Computed values

We ran r2SCAN+rVV10 on CaAcInBr6 in P-31c and found that its quadrupole coupling size (Br) is 57.8 MHz and its highest NQR line (Br) is 29.9 MHz.